GGA-PBEsol gives Au4Sn2BiSb (Fmmm) a volume of the unit cell of 741.8 Å³ and a number of formula units Z of 4.
r2SCAN meta-GGA predicts that tetragonal ThNiAs (thorium nickel arsenide) (I4<sub>1</sub>md) has a volume of the unit cell (Z = 4) of 236.0 Å³.
r2SCAN meta-GGA predicts that LaZnBiO (P4/nmm) has a volume of the unit cell (8 atoms) of 178.6 Å³.
SevenNet-0 (machine-learned potential) predicts that hexagonal ScNbInC (scandium niobium indium carbide) (P6<sub>3</sub>mc) has a volume of the unit cell of 136.1 Å³ and a number of atoms in the cell of 8.
r2SCAN meta-GGA gives rhombohedral Ca<sub>4</sub>TiO<sub>5</sub> (calcium titanium oxide) (R-3m) a volume of the unit cell (hexagonal axes, Z = 3) of 386.7 Å³ and a volume per atom of 12.89 Å³.
PBEsol+D3(BJ) gives RbZnSeH (R-3m) a volume of the unit cell (hexagonal axes) of 516.5 Å³ and a number of atoms in the cell of 24.
r2SCAN meta-GGA predicts that trigonal Hf<sub>4</sub>Al<sub>2</sub>CF (P-3m1) has a volume of the unit cell (8 atoms) of 132.9 Å³.
vdW-DF-C09 gives InSb (indium antimonide) a volume of the unit cell of 282.6 Å³, a number of formula units Z of 4 and a volume per atom of 35.33 Å³.